Computed values

Calculations on Sm2Tc2O7 in Fd-3m (at 300 K) with r2SCAN meta-GGA yield a lattice thermal conductivity of 4.0 W/(m K), an isotopically pure lattice thermal conductivity of 4.0 W/(m K), a lattice thermal conductivity in 100 nm grains of 2.6 W/(m K), a lattice thermal diffusivity of 1.6 mm²/s, an isochoric heat capacity of 2.57 MJ/(m³ K) and a heat capacity weighted anharmonic linewidth percent of frequency of 3.4.
With HSE06 + SOC, we obtain for Cd₂ZnTe₂Se in Cmc2₁ a undoped conductivity over relaxation time (a, 900 K) of 0.00029 ×10¹⁸ per Ω m s, a undoped conductivity over relaxation time (b, 900 K) of 0.00027 ×10¹⁸ per Ω m s and a undoped conductivity over relaxation time (c, 900 K) of 0.00030 ×10¹⁸ per Ω m s.
Calculations on tetragonal Ba₂ZrO₄ (001) grown on tetragonal Mg₂NF (001) with r²SCAN+rVV10 yield a work of separation of 1.60 J/m², a shortest distance across of 2.01 Å and an interface dipole of -1.69 eV.
With r²SCAN+U, we obtain for Rb₃PuV₂O₈ in P3̄m1 a site moments (Pu) of 4.35 μB and a site moments (V) of 0.04 μB.
Calculations on copper(I) hexafluorophosphate (CuPF₆) in Fm3̄m with r2SCAN meta-GGA yield an elastic constant (C11) of 52.8 GPa, an elastic constant (C12) of 38.3 GPa and an elastic constant (C44) of 2.8 GPa.
With r²SCAN+U, we obtain for Ca₃Ni₃(AsO₄)₄ in P2₁/c a magnetic moment of 0.00 μB/atom.
Calculations on Th2TeS in P63/mmc with the RPA on the bulk modulus (on r²SCAN's orbitals) yield a bulk modulus by the RPA of 94 GPa.
With r²SCAN with HSE06 band edges, we obtain for Vac_{O} in Na₃SbO₃ in I4̄3m (at the chemical potential limit most favorable to the defect) (remark: further charges may be stable) a formation energy with Fermi level at valence band top (charge +2) of -1.07 eV, a formation energy with Fermi level at valence band top (charge +1) of -0.56 eV and a formation energy with Fermi level at valence band top (charge 0) of 1.28 eV.